DFT results

| compound | space group | method | r2SCAN London penetration depth λL in the clean limit, including any SOC correction [nm] | r2SCAN superconducting coherence length in the clean limit, including any spin-orbit correction [nm] | product λ⟨ω²⟩ of EPC constant and mean square phonon frequency in r2SCAN, with any SOC correction [meV²] | ωln [meV] |
|---|---|---|---|---|---|---|
| Er₃RhZn₂ | P3̄m1 | r²SCAN | 60 | 1411 | 65 | 10.2 |